Q: What does r²SCAN give for orthorhombic Ra2AgO3 (Immm)?
A: The density is 8.58 g/cm³, the energy above competing phases is -54 meV/atom, the cohesive energy is 4.29 eV/atom and the states at Fermi level is 0.10 per eV per atom.